{"formula": "CdS", "sg": "R3m", "case": "(10-14) surface, ending in Cd over S, from the bulk band edges", "observed": "CdS (phase not stated): surface ionisation energy = 7.26 eV (photothreshold)", "xc": "r2SCAN+rVV10", "surface ionization energy [eV]": 6.61}
{"formula": "MgZn2F6", "sg": "P42/mnm", "case": "(110) surface", "xc": "r²SCAN", "surface ionization energy [eV]": 8.59}